According to DFT-HSE06, substitutional Ta on the Hf site adjacent to substitutional La on the Hf site in ferroelectric orthorhombic hafnia (remark: some electrons of La_Hf–Ta_Hf(-4) may be the host's own; La_Hf–Ta_Hf(-4) may not be converged) has a net magnetic moment of the defect with charge -4 of 0 μ_B.
According to DFT-HSE06, substitutional Si on the Ga site adjacent to substitutional Be on the Ga site in CuAu-I ordered In<sub>0.5</sub>Ga<sub>0.5</sub>As (ordered alloy phase) (remark: Be_Ga–Si_Ga(0) can rearrange into a lower defect) has a net magnetic moment of the defect with charge 0 of 0 μ_B.
According to DFT-HSE06, Al on Si's site next to interstitial H in alpha-quartz SiO2 (P3221) (remark: Al_Si–H_i(-2) is lower with its parts further apart) has a net magnetic moment of the defect with charge -2 of 0 μ_B.
At the DFT-HSE06 level, interstitial O in β-Si3N4 (P63/m) shows a net magnetic moment of the defect with charge +1 of 1 μ_B and a net magnetic moment of the defect with charge 0 of 0 μ_B.
At the DFT-HSE06 level, a H interstitial defect adjacent to substitutional C on the Si site in zinc-blende Si<sub>0.5</sub>Ge<sub>0.5</sub> (ordered alloy phase) (remark: C_Si–H_i(+1) can rearrange into a lower defect; C_Si–H_i can rearrange into a lower defect) shows a net magnetic moment of the defect with charge +1 of 0 μ_B.
At the DFT-HSE06 level, a H interstitial defect adjacent to substitutional Si on the As site in zinc-blende boron arsenide shows a net magnetic moment of the defect with charge 0 of 0 μ_B and a net magnetic moment of the defect with charge -2 of 0 μ_B.
At the DFT-HSE06 level, the O vacancy adjacent to the Hf vacancy in hafnium silicate (HfSiO<sub>4</sub>) (I4<sub>1</sub>/amd) (remark: the host may rearrange around v_Hf–v_O(+3); v_Hf–v_O(+3) may not be converged) shows a net magnetic moment of the defect with charge +3 of 1 μ_B.
At the DFT-HSE06 level, substitutional La on the Zr site adjacent to substitutional Al on the Si site in zirconium silicate (ZrSiO<sub>4</sub>) (I4<sub>1</sub>/amd) (remark: the host may rearrange around Al_Si–La_Zr(+1)) shows a net magnetic moment of the defect with charge +1 of 1 μ_B.
At the DFT-HSE06 level, the P vacancy adjacent to substitutional Sn on the In site in indium phosphide (InP) shows a net magnetic moment of the defect with charge +2 of 0 μ_B and a net magnetic moment of the defect with charge 0 of 0 μ_B.
At the DFT-HSE06 level, Sn vacancy in rutile SnO2 (P42/mnm) (remark: v_Sn can rearrange into a lower defect) shows a net magnetic moment of the defect with charge -3 of 1 μ_B.
At the DFT-HSE06 level, a Be interstitial defect adjacent to substitutional Fe on the Ga site in gallium nitride (GaN) shows a net magnetic moment of the defect with charge +2 of 5 μ_B, a net magnetic moment of the defect with charge +1 of 4 μ_B and a net magnetic moment of the defect with charge 0 of 3 μ_B.
At the DFT-HSE06 level, substitutional Zr on the Ga site adjacent to substitutional Si on the Ga site in monoclinic gallium(III) oxide shows a net magnetic moment of the defect with charge +2 of 0 μ_B.